{"compound": "tetragonal Ga4SnSb2Te", "space_group": "#121", "method": "G₀W₀@HSE06 with spin-orbit coupling", "signed inversion gap at the G0W0 level (negative when bands are inverted) [eV]": 0.69, "energy margin of the class assignment at the G0W0 level [eV]": 0.69}
{"compound": "monoclinic PbSe3", "space_group": "#11", "method": "G₀W₀@HSE06 with spin-orbit coupling", "signed inversion gap at the G0W0 level (negative when bands are inverted) [eV]": 0.95, "energy margin of the class assignment at the G0W0 level [eV]": 0.95}